{"compound": "monoclinic AgS4Sn2Y", "space_group": "P2/m, #10", "system": "+2% strain along [001], no Poisson relaxation", "method": "DFT-PBEsol", "remark": "doubtful", "mean electronic relative permittivity": 13.43, "long-wavelength refractive index (mean over directions)": 3.664}
{"compound": "MgRuZn4", "space_group": "Immm", "method": "DFT (r2SCAN)", "interband ε2 (3 eV)": 20, "interband ε2 (5 eV)": 10}
{"compound": "GeIrSe", "system": "(001)-cut slab, ~14 Å thick, indexed on the ordered crystal's axes, outermost Se replaced by S", "method": "DFT (LDA)", "density of states within about 0.2 eV of the Fermi level [states/eV per atom]": 0.239}
{"compound": "tetragonal AgF4Pb", "space_group": "I4/mcm, #140", "method": "DFT (r2SCAN)", "bulk over shear modulus": 3.33, "longitudinal sound speed [km/s]": 3.71, "transverse sound speed [km/s]": 1.72, "mean sound speed [km/s]": 1.94, "Debye temperature [K]": 230, "minimum lattice thermal conductivity [W/(m K)]": 0.63}
{"compound": "Zr2OS3", "space_group": "C2/m", "method": "DFT (r2SCAN)", "volume [Å³/atom]": 18.9}
{"compound": "tetragonal AsBiCa4O", "space_group": "I4mm, #107", "method": "hybrid DFT (HSE06)", "computed least direct gap [eV]": 1.94, "computed band gap with spin-orbit coupling [eV]": 1.29, "computed least direct gap with spin-orbit coupling [eV]": 1.45}
{"compound": "monoclinic sulfur (S)", "space_group": "C2/c, #15", "system": "+0.75% biaxial strain parallel to (100)", "method": "rev-vdW-DF2", "mean electron effective mass [m_e]": 0.69}
{"compound": "SrO3", "space_group": "Aea2", "system": "interstitial H, in equilibrium with the phases into which the crystal would decompose", "method": "r2SCAN with HSE06 band edges", "formation energy with Fermi level in mid gap [eV]": -0.91}